Calculated properties

Task: estimate the HSE06 result for KMgP (space group P4/nmm).
Answer: lattice thermal conductivity (LTC) along the highest-LTC direction, HSE06-BTE, 300 K 5.61 W/(m K)

Q: What does HSE06 give for K2HgSe2 (space group I4/mmm)?
A: The lattice thermal conductivity (LTC) along the highest-LTC direction, HSE06-BTE, 300 K is 1.30 W/(m K).

Task: estimate the HSE06 result for BeZn8As6 (space group Cmm2).
Answer: lattice thermal conductivity (LTC) along the highest-LTC direction, HSE06-BTE, 300 K 1.97 W/(m K)

Q: What does HSE06 give for SrCrReO6 (space group P312) (temperature: 300) (remark: without scattering by spins)?
A: The lattice thermal conductivity (LTC) along the highest-LTC direction, HSE06-BTE, 300 K is 5.31 W/(m K), the Tr(κ_L)/3 of the isotope-pure crystal at 300 K from the phonon Boltzmann equation with HSE06 is 4.63 W/(m K), the κ_lat (a axis, 300 K, HSE06 BTE) is 5.31 W/(m K), the HSE06 phonon thermal conductivity in the b direction at 300 K from Boltzmann transport theory is 5.31 W/(m K) and the HSE06 κ_ph(300 K) along the crystallographic c axis from the Peierls–Boltzmann equation is 3.23 W/(m K).

Task: estimate the HSE06 result for potassium trisulfide (space group Cmc21).
Answer: lattice thermal conductivity (LTC) along the highest-LTC direction, HSE06-BTE, 300 K 0.73 W/(m K)

Task: estimate the HSE06 result for Ag2HgGeTe4 (space group I-4) (temperature: 300).
Answer: lattice thermal conductivity (LTC) along the highest-LTC direction, HSE06-BTE, 300 K 0.77 W/(m K), Tr(κ_L)/3 of the isotope-pure crystal at 300 K from the phonon Boltzmann equation with HSE06 0.77 W/(m K), 4ph share of the total scattering rate of heat-carrying phonons at 300 K (HSE06 phonon BTE) 28.1 %, cutoff MFP giving half of the total lattice thermal conductivity at 300 K by the BTE with the HSE06 hybrid functional 52.9 nm, κ_lat (a axis, 300 K, HSE06 BTE) 0.77 W/(m K) and HSE06 phonon thermal conductivity in the b direction at 300 K from Boltzmann transport theory 0.77 W/(m K)

Task: estimate the HSE06 result for Cu2MgSiSeS3 (space group Cm) (temperature: 300).
Answer: lattice thermal conductivity (LTC) along the highest-LTC direction, HSE06-BTE, 300 K 5.21 W/(m K), Tr(κ_L)/3 of the isotope-pure crystal at 300 K from the phonon Boltzmann equation with HSE06 4.97 W/(m K), 4ph share of the total scattering rate of heat-carrying phonons at 300 K (HSE06 phonon BTE) 12.9 %, cutoff MFP giving half of the total lattice thermal conductivity at 300 K by the BTE with the HSE06 hybrid functional 130.6 nm, κ_lat (a axis, 300 K, HSE06 BTE) 5.10 W/(m K) and HSE06 phonon thermal conductivity in the b direction at 300 K from Boltzmann transport theory 5.21 W/(m K)

Q: What does HSE06 give for Cd2Se7O16 (space group P1) (temperature: 300)?
A: The lattice thermal conductivity (LTC) along the highest-LTC direction, HSE06-BTE, 300 K is 0.70 W/(m K), the Tr(κ_L)/3 of the isotope-pure crystal at 300 K from the phonon Boltzmann equation with HSE06 is 0.57 W/(m K), the 4ph share of the total scattering rate of heat-carrying phonons at 300 K (HSE06 phonon BTE) is 18.9 %, the cutoff MFP giving half of the total lattice thermal conductivity at 300 K by the BTE with the HSE06 hybrid functional is 5.8 nm, the κ_lat (a axis, 300 K, HSE06 BTE) is 0.50 W/(m K) and the HSE06 phonon thermal conductivity in the b direction at 300 K from Boltzmann transport theory is 0.69 W/(m K).

Task: estimate the HSE06 result for ZnBeTe2 (space group P-4m2) (temperature: 300).
Answer: lattice thermal conductivity (LTC) along the highest-LTC direction, HSE06-BTE, 300 K 16.31 W/(m K), Tr(κ_L)/3 of the isotope-pure crystal at 300 K from the phonon Boltzmann equation with HSE06 15.27 W/(m K), 4ph share of the total scattering rate of heat-carrying phonons at 300 K (HSE06 phonon BTE) 13.4 %, cutoff MFP giving half of the total lattice thermal conductivity at 300 K by the BTE with the HSE06 hybrid functional 95.8 nm, κ_lat (a axis, 300 K, HSE06 BTE) 16.31 W/(m K) and HSE06 phonon thermal conductivity in the b direction at 300 K from Boltzmann transport theory 16.31 W/(m K)

Q: What does HSE06 give for SnGe2Si (space group I-42d)?
A: The lattice thermal conductivity (LTC) along the highest-LTC direction, HSE06-BTE, 300 K is 31.35 W/(m K) and the relative increase in HSE06 κ_ph at T = 300 K with all elements monoisotopic is 14.5 %.